Q: What does r2SCAN give for Sc6PdSn2 (P-62m)?
A: The energy above the convex hull is 31 meV per atom, the cohesive energy is 4.50 eV/atom, the Fermi-level density of states is 0.68 per eV per atom, the γ_bare is 14.49 mJ/(mol K²), the mass per unit volume is 4.99 g/cm^3 and the formation energy per atom including spin-orbit coupling is -0.638 eV/atom.

Task: estimate the r2SCAN result for Co10SnB3 (Fm-3m).
Answer: energy above the convex hull 81 meV per atom, cohesive energy 4.98 eV/atom, Fermi-level density of states 0.95 per eV per atom, γ_bare 31.5 mJ/(mol K²), mass per unit volume 8.59 g/cm^3 and formation energy per atom including spin-orbit coupling -0.042 eV/atom

Q: What does r2SCAN+U give for trigonal KTi3Si2O(PO4)6 (P-31c)?
A: The energy above the convex hull is 7 meV per atom, the Fermi-level density of states is 0.28 per eV per atom, the γ_bare is 24.8 mJ/(mol K²) and the mass per unit volume is 2.66 g/cm^3.

Task: estimate the r2SCAN+U+rVV10 result for orthorhombic NiI2F2 (Cmmm).
Answer: energy above the convex hull 492 meV per atom, Fermi-level density of states 0.57 per eV per atom, γ_bare 6.75 mJ/(mol K²), mass per unit volume 5.93 g/cm^3 and formation energy per atom including spin-orbit coupling -0.896 eV/atom

Task: estimate the r2SCAN result for monoclinic LaMg3Ag2 (C2/m).
Answer: energy above the convex hull 58 meV per atom, cohesive energy 2.64 eV/atom, Fermi-level density of states 0.72 per eV per atom, γ_bare 10.20 mJ/(mol K²) and mass per unit volume 4.97 g/cm^3

Task: estimate the r2SCAN+rVV10 result for rhombohedral SrHfSb2 (R-3m).
Answer: energy above the convex hull 0.0 meV per atom, cohesive energy 4.48 eV/atom, Fermi-level density of states 0.17 per eV per atom, γ_bare 1.60 mJ/(mol K²), mass per unit volume 7.14 g/cm^3 and formation energy per atom including spin-orbit coupling -0.933 eV/atom

Q: What does r2SCAN give for ZrRuPdIn (F-43m)?
A: The energy above the convex hull is 85 meV per atom, the cohesive energy is 5.19 eV/atom, the Fermi-level density of states is 0.73 per eV per atom, the γ_bare is 6.88 mJ/(mol K²) and the mass per unit volume is 9.93 g/cm^3.

Task: estimate the r2SCAN result for Ti6VS12 (C2/m).
Answer: energy above the convex hull 2 meV per atom, cohesive energy 5.13 eV/atom, Fermi-level density of states 0.29 per eV per atom, γ_bare 13.1 mJ/(mol K²) and mass per unit volume 3.37 g/cm^3

Task: estimate the r2SCAN result for monoclinic Ca3Ni4Zn2 (C2/m).
Answer: energy above the convex hull 0.0 meV per atom, cohesive energy 3.31 eV/atom, Fermi-level density of states 0.47 per eV per atom, γ_bare 9.99 mJ/(mol K²) and mass per unit volume 4.91 g/cm^3

Task: estimate the r2SCAN result for monoclinic Sr3Cu2Si2 (C2/m).
Answer: energy above the convex hull 105 meV per atom, cohesive energy 3.50 eV/atom, Fermi-level density of states 0.54 per eV per atom, γ_bare 8.82 mJ/(mol K²) and mass per unit volume 4.12 g/cm^3

Q: What does r2SCAN give for cubic CaYPdPt (F-43m)?
A: The energy above the convex hull is 38 meV per atom, the cohesive energy is 4.97 eV/atom, the Fermi-level density of states is 0.48 per eV per atom, the γ_bare is 4.52 mJ/(mol K²), the mass per unit volume is 8.52 g/cm^3 and the formation energy per atom including spin-orbit coupling is -0.948 eV/atom.

Task: estimate the r2SCAN result for tetragonal YRuPO (P4/nmm).
Answer: energy above the convex hull 0.0 meV per atom, cohesive energy 6.40 eV/atom, Fermi-level density of states 0.31 per eV per atom, γ_bare 2.88 mJ/(mol K²) and mass per unit volume 6.31 g/cm^3